formula; symmetry; system; theory; lowest Γ-point phonon frequency excluding acoustic modes (imaginary reported as negative) [cm⁻¹]
Cs2MgGeCl6; Fm-3m; -; PET-MAD-S 1.6 (machine-learned potential); 52.58
CsLiZnF6; P312; [11-20]–[1-100] shear strain: +4.5%; PBEsol; 59.72